According to r2SCAN+rVV10, a cubic PdSb₂(100)/cubic BaS(100) stack (remark: this method failed a lab check: work of separation) has a W_sep of 0.61 J/m^2. At the r2SCAN+rVV10 level, HfPb₂S₄ (Pbam, No. 55) shows a ΔE_hull of 28 meV per atom, a cohesion energy of 4.74 eV atom⁻¹, a mass per unit volume of 6.99 g/cm³ and a ΔE_f with SOC of -1.070 eV atom⁻¹. At the r²SCAN level, BaLiN (P4₂/mmc, No. 131) shows a mass per unit volume of 4.25 g/cm³ and a cohesion energy of 3.29 eV atom⁻¹. At the r²SCAN level, Ba₂F₈Zn (C2/m, No. 12) shows a CBM effective mass of 20.00 m_e. According to r2SCAN+rVV10, CdI2-type silicon(IV) sulfide has an in-plane (ab) electron effective mass of 0.27 m_e and an electron effective mass along the c axis of 4.3 m_e. At the r2SCAN with HSE06 band edges level, C vacancy in 10H-SiC (P3m1) (site 1a at 0 0 0.48, in the growth that favours it most) shows an energy of defect formation with the Fermi level at the gap centre of 3.40 eV. According to r²SCAN, GaIr₂LaP (P4/nmm, No. 129) has a R(450 nm) of 42 %, a R(550 nm) of 43 %, a R(633 nm) of 47 % and a R(650 nm) of 46 %. At the r2SCAN+rVV10 level, a-Zr₀.₄₅Sr₀.₃₃Al₀.₁₇La₀.₀₅O₀.₈₁₃N₀.₄₉₈ (remark: a learned potential made the glass) shows a dens. of 4.70 g/cm³. At the r²SCAN level, Ni₄Pt₇ (P1̄, No. 2) shows a shear modulus μ of 85.1 GPa, an elastic modulus (E) of 227 GPa, a Poisson's ratio ν of 0.33, a mass per unit volume of 17.4 g/cm³, a modulus of hydrostatic compression of 228 GPa and an elastic anisotropy index Aᵁ of 0.43. According to optPBE-vdW, silicon monotelluride (Cmc2₁, No. 36) has an enthalpy of formation of 0.02 eV atom⁻¹. At the HSE level, a tetragonal lead titanium oxide(100) slab (P4mm, No. 99) (PbO-terminated, with TiO₂ beneath, from the bulk band edges) shows a valence band maximum below the vacuum level of 4.97 eV. Measurements on PbTiO3 (P4mm) find a surface ionisation energy of 6.9 eV (valence band maximum relative to vacuum). At the r²SCAN level, B2 MnPd (Pm3̄m, No. 221) (under biaxial strain of +2.4% in the (001) plane, other dimensions fixed) (remark: not the ground state; without LO-TO splitting) shows a maximum zone-center phonon frequency (no LO-TO splitting) of 185 cm^-1. According to r2SCAN+rVV10, AsO₆Sb₃ (Pc, No. 7) has a mean atomic volume of 17.2 A^3/atom. At the r²SCAN level, Eu₂Ga₃Ir (P6₃/mmc, No. 194) shows a one-dimensional r.m.s. amplitude of vibration of europium atoms at 298 K of 0.089 angstrom, a one-dimensional r.m.s. amplitude of vibration of iridium atoms at 298 K of 0.078 angstrom and a one-dimensional r.m.s. amplitude of vibration of gallium atoms at 298 K of 0.087 angstrom. According to r²SCAN, ClO₄TmW (P1̄, No. 2) has a mean Bader atomic volume of thulium of 12.5 Å^3, a mean Bader atomic volume of tungsten of 11.1 Å^3, a mean Bader atomic volume of oxygen of 15.8 Å^3 and a mean Bader atomic volume of chlorine of 30.0 Å^3. According to r²SCAN, Fr₃LaO₈P₂ (P3̄m1, No. 164) has a ΔE_hull of 0.0 meV per atom, a mass per unit volume of 6.05 g/cm³ and a ΔE_f with SOC of -2.722 eV atom⁻¹. At the GGA-PBEsol level, fluorine at the boron position (6-fold site) in B₃Ru₂ (P6₃/mmc, No. 194) (1 out of 24) shows a substitutional energy of 2.12 eV. At the r²SCAN level, Ga₄₁V₈ (R3̄, No. 148) shows an enthalpy of formation of -0.17 eV atom⁻¹. At the r²SCAN level, GeNb₂Pd₈ (Immm, No. 71) shows an abs. cross section per particle volume (small sphere in water, 400–700 nm) of 9.2 μm²/μm³ and an abs. cross section per particle volume (small sphere in water, 700–1350 nm) of 3.4 μm²/μm³. According to r2SCAN+rVV10, RbNaRhCl6 (P312) has a mean atomic volume of 29.6 A^3/atom. According to r2SCAN shifted to the HSE06 gap, CsF₇Hg₂Na₂ (I4/mmm, No. 139) has a direct-transition absorption onset at α = 1 × 10⁴ cm⁻¹ of 4.71 eV, a calculated energy difference ΔE (absorption onset minus band gap) of 1.93 eV, a direct-transition absorption onset at α = 10 × 10⁴ cm⁻¹ of 5.13 eV, a direct optical absorption coefficient α at λ = 589 nm of 0.00 per μm and an ideal PCE at 0.5 μm absorber thickness (direct transitions only) of 0.0 %. At the r2SCAN + spin-orbit coupling level, n-type carriers in half-Heusler RuSbV (remark: The undoped crystal's own electrons and holes change the coefficient by 10 μV/K or more up to 10¹⁹ per cm³ at 600 K and up to 10²⁰ at 900 K, and the second set's often at heavier doping and lower temperature too. Those values hang on the gap, and on giving electrons and holes the same relaxation time. HSE06 gives these bands a gap of 1.05 eV) shows a peak τ-scaled power factor σS²/τ at 300 K under the constraint abs(S) ≥ 100 μV K⁻¹ of 9.1 ×10¹⁰ W/(m K² s). At the r²SCAN level, a DyPdZn(101̄0) slab (P6̄2m, No. 189) (terminated by half a plane of Zn, with Pd beneath and, on the other side, terminated by half a plane of Zn, with DyPdZn beneath) shows a mean specific surface energy of 1.32 J/m^2 and an average of the principal surface stresses (mean of both faces, tension positive) of 0.4 N/m. At the r2SCAN+rVV10 level, an orthorhombic Sr₂Ta₂O₇(010)/orthorhombic SnS(100) stack shows a W_sep of 0.392 J/m^2, a minimum interfacial distance of 2.65 angstrom and an interfacial dipole energy of 0.0197 eV. According to r²SCAN, Ba2Cu3O4Cl2 (I4/mmm) has a bulk modulus B_0 of 57 GPa. At the r²SCAN level, an Ag₄Ba₂In₃Sn(001) slab (P4̄m2, No. 115) (terminated by half a plane of Ba, with Ag beneath) shows an electron work function of 1.75 eV. According to r2SCAN and r2SCAN+rVV10, ordered Hg₀.₅Zn₀.₅Te (Cm, No. 8) has a maximum polar LO phonon wavenumber of 193 cm^-1. According to r2SCAN with hybrid band edges, a-Sc₀.₈Hf₀.₂O₁.₆ on a GaN substrate (remark: a learned potential made the glass) has a valence-band offset ΔE_v (hole barrier) of 1.134 eV. According to HSE, F₆InSb (R3̄, No. 148) (remark: doubtful: two programs disagree under PBEsol) has a calculated lowest direct band-gap energy E_dir of 4.700 eV. According to rev-vdW-DF2, NbRu2Al (Fm-3m) has a density of states within about 0.2 eV of the Fermi energy of 0.074 states/eV per atom. According to r²SCAN, MnRu₂Sc₂Sn (P3̄m1, No. 164) (remark: without LO-TO splitting) has a maximum zone-center phonon frequency (no LO-TO splitting) of 264 cm^-1. At the r²SCAN level, CaNi₂Zn₁₀ (Fmmm, No. 69) shows an enthalpy of formation of -0.21 eV atom⁻¹.